Calculated properties

MACE-MPA-0 (machine-learned potential) run on Sc2TiPd (P4/mmm), on the lattice of Sc2ZrPd finished: bulk modulus B0 = 57 GPa
r2SCAN run on La3RhGa3Si2 (P-62m) finished: electric field gradient Vzz at Ga = -8.97 ×10²¹ V/m², EFG asymmetry parameter η at the Ga site = 0.11, absolute value of eQV_zz/h at the gallium nucleus = 37.1 MHz, Ga NQR frequency ν_NQR (highest line) = 18.6 MHz, electric field gradient Vzz at Si = -5.63 ×10²¹ V/m², EFG asymmetry parameter η at the Si site = 0.00
LDA run on tetragonal ordered In₀.₅Al₀.₅P (I4̄2d, No. 122), Ge atom occupying an In lattice site, 1 out of 8 (remark: doubtful: it includes the strain energy of another functional's geometry) finished: substitution energy = 1.11 eV
r2SCAN+rVV10 run on TlAgIn2Cl8 (R-3) finished: mean Tl Bader volume = 33.8 Å³, mean Ag Bader volume = 19.1 Å³, mean In Bader volume = 17.1 Å³, mean Cl Bader volume = 30.0 Å³
MACE-MPA-0 (machine-learned potential) run on tetragonal AlCu₃S₄ (I4̄2m, No. 121) finished: lowest ω_opt(Γ) (< 0 if imaginary) = 88.37 cm⁻¹
r2SCAN+rVV10 run on triclinic Ag₂AsCl₈Rb (P1̄, No. 2) finished: avg. Bader charge (Rb) = 0.88 e, avg. Bader charge (Ag) = 0.76 e, avg. Bader charge (As) = 1.45 e, avg. Bader charge (Cl) = -0.48 e
r2SCAN run on rhombohedral Ag₆F₁₂Si (R3̄, No. 148) finished: mean onsite force constant of the silver atoms = 99 N/m, mean onsite force constant of the silicon atoms = 552 N/m, mean onsite force constant of the fluorine atoms = 107 N/m
r2SCAN+U run on hexagonal Ba₃Mn₂O₉Sc (P6₃/mmc, No. 194) finished: heat of formation = -2.78 eV/atom
HSE06 run on orthorhombic Al₂GaInP₄ (Amm2, No. 38), (001)-plane biaxial strain: +1% finished: calculated band gap Eg = 2.19 eV
r2SCAN run on monoclinic O₁₂P₃RbTh₂ (C2/c, No. 15) finished: P 3p orbital occupancy per atom = 1.0, mean energy of the filled phosphorus 3p states measured from the valence band edge = -4.88 eV, O 2p orbital occupancy per atom = 4.9, mean energy of the filled oxygen 2p states measured from the valence band edge = -2.55 eV
rMS-RPBEl run on orthorhombic PbRh₂Sn₃ (Fmm2, No. 42) finished: density of electronic states g(E) within roughly 0.2 eV on either side of the Fermi level = 0.405 states/eV per atom
r2SCAN+rVV10 run on monoclinic CrNbP₃ (C2/m, No. 12) finished: crystallographic density Dx = 5.15 g/cm3, energy above the lowest-energy combination of other phases = 130 meV atom⁻¹, cohesive energy of the solid = 4.82 eV/atom, density of states at the Fermi level = 0.29 per eV per atom
r2SCAN+rVV10 run on amorphous Si₀.₈₉Al₀.₁₁O₁.₀₈N₀.₅₈ (remark: a learned potential made the glass) finished: mass density ρm = 2.63 g/cm3
HSE06+D3(BJ) run on monoclinic PdS₆Ta₂ (C2/m, No. 12) (remark: doubtful: the average over energy may be far from the value at the Fermi level itself, and can even change the other way) finished: density of electronic states g(E) within roughly 0.4 eV on either side of the Fermi level = 0.052 states/eV per atom
r2SCAN + SOC run on orthorhombic ordered Na₀.₅Li₁.₅Si₃ (Pnma, No. 62), hole transport (remark: The undoped crystal's own electrons and holes change the coefficient by 10 μV/K or more up to 10¹⁸ per cm³ at 300 K, up to 10¹⁹ at 600 K and up to 10²⁰ at 900 K, and the second set's often at heavier doping and lower temperature too. Those values hang on the gap, and on giving electrons and holes the same relaxation time. r2SCAN usually makes a gap too narrow. HSE06 gives these bands a gap of 0.47 eV) finished: absolute Seebeck coefficient S(T = 600 K) at doping level N = 1e+18 cm⁻³ = 46 μV/K, absolute Seebeck coefficient S(T = 600 K) at doping level N = 1e+19 cm⁻³ = 186 μV/K, absolute Seebeck coefficient S(T = 600 K) at doping level N = 1e+20 cm⁻³ = 138 μV/K, absolute Seebeck coefficient S(T = 600 K) at doping level N = 1e+21 cm⁻³ = 36 μV/K
HSE06 run on tetragonal BaCa₂OP₂Sr (I4mm, No. 107) finished: lowest ω_opt(Γ) (< 0 if imaginary) = 82.25 cm⁻¹
r2SCAN run on monoclinic Ga₅Mn₂Ti₄ (P2/m, No. 10) finished: Drude plasma energy ħΩ_p = 1.62 eV, Fermi velocity vF (rms) = 1.72 ×10⁵ m/s, resistivity–mean free path product (ρλ) = 35.1 ×10⁻¹⁶ Ω m², lowest Drude plasma frequency = 1.42 eV, maximum plasma energy ħω_p = 1.86 eV, resistivity–mean free path product along the best axis = 27.2 ×10⁻¹⁶ Ω m²
r2SCAN+rVV10 run on In8As7P (F-43m) finished: modulus of rigidity (G) = 29 GPa, modulus of elasticity = 76 GPa
r2SCAN run on tetragonal Ca₂IrNPt (P4/mmm, No. 123) finished: absolute value of eQV_zz/h at the nitrogen nucleus = 2.12 MHz, N NQR frequency ν_NQR (highest line) = 1.59 MHz
r2SCAN run on orthorhombic Al₂O₁₂P₃Rb₃ (Cmc2₁, No. 36) finished: mean Rb Bader volume = 26.8 Å³, mean Al Bader volume = 3.5 Å³, mean P Bader volume = 2.8 Å³, mean O Bader volume = 18.2 Å³
PET-OMat-S (machine-learned potential) run on Hf2CSn MAX phase (P63/mmc), +2.25% shear strain between [1-100] and [0001] finished: lowest ω_opt(Γ) (< 0 if imaginary) = 50.39 cm⁻¹
HSE06 run on HfTiO4 (P-1), Nb on Ti's site (remark: further charges may be stable) finished: 0–0 transition energy for hole capture starting from charge state 0 = 3.89 eV, E_rel (h⁺ capture at q = 0) = 0.89 eV, mean phonon energy ħω for hole capture at q = 0 = 84 meV, S (Huang–Rhys, lower bound) for h⁺ capture at q = 0 = 10.7, classical hole capture barrier (q = 0) = 2.52 eV, emission peak energy for radiative hole capture in charge state 0 = 3.00 eV
r2SCAN run on Bi2CuIrO8 (Cmmm), at 300 K finished: frequency ω at which the normalized cumulative κL of 100 nm grains reaches 50% = 72 cm⁻¹, frequency ω at which the normalized cumulative κL of 100 nm grains reaches 90% = 182 cm⁻¹
PBEsol run on KBiO2 (C2/c), +2% biaxial strain in the (010) plane finished: lowest ω_opt(Γ) (< 0 if imaginary) = 66.57 cm⁻¹, direction-averaged optical dielectric constant = 4.376, n_avg (long-wavelength limit, mean over directions) = 2.092
rigid-ion Morse (force field) run on Ba2TiSnO6 (Fm-3m), at 1.5 GPa finished: atomic volume = 13.3 Å³ per atom
r2SCAN run on hexagonal Ag₃V (P6₃/mmc, No. 194) finished: crystallographic density Dx = 9.056 g/cm3, ⟨dNN⟩ = 2.871 Å, cell length a = 5.827 Å, c = 4.671 Å, mean distance between the silver site and the 12 closest atoms = 2.897 Å
r2SCAN run on monoclinic Cs₂InSb (P2₁/m, No. 11), +1% uniaxial deformation along [010] finished: directionally averaged hole effective mass (harmonic mean) = 1.268 m₀, E(ε) − E(0) = 0.414 meV atom⁻¹, longitudinal stress in uniaxial tension (+) or compression (−) = 0.261 GPa
r2SCAN run on tetragonal AlIr₂Nb (I4/mmm, No. 139), (213) surface finished: work function φ = 4.61 eV
HSE12 run on rhombohedral HgPb₂Sr₄ (R3̄m, No. 166), (112̄0) surface, film thickness 8.5 Å finished: calculated band gap Eg = 0.24 eV
r2SCAN + SOC run on orthorhombic AgS₄SbSn (Imma, No. 74), hole transport (remark: The undoped crystal's own electrons and holes change the coefficient by 10 μV/K or more up to 10²⁰ per cm³ at 300 K, up to 10²⁰ at 600 K and up to 10²¹ at 900 K, and the second set's often at heavier doping and lower temperature too. Those values, of which some even have their sign reversed, hang on the gap, and on giving electrons and holes the same relaxation time. r2SCAN usually makes a gap too narrow. HSE06 gives these bands a gap of 0.43 eV) finished: absolute Seebeck coefficient S(T = 300 K) at doping level N = 1e+18 cm⁻³ = -46 μV/K, absolute Seebeck coefficient S(T = 300 K) at doping level N = 1e+19 cm⁻³ = 46 μV/K, absolute Seebeck coefficient S(T = 300 K) at doping level N = 1e+20 cm⁻³ = 230 μV/K, absolute Seebeck coefficient S(T = 300 K) at doping level N = 1e+21 cm⁻³ = 94 μV/K
r2SCAN+rVV10 run on monoclinic BeBr₄CsLi (P2₁/m, No. 11) finished: electron DOS mass mde = 0.34 m₀, effective density of states for electrons at T = 300 K = 5e+18 cm⁻³, E_CB2 − E_CB1 = 0.66 eV, effective hole mass = 1.5 m₀, valence-band density-of-states effective mass = 3.9 m₀, NV (300 K) = 1.9e+20 cm⁻³
PBEsol run on B1 CHf finished: heat of formation = -0.99 eV/atom; vs experiment: formation enthalpy = -55 kcal/mol (cubic face-centered)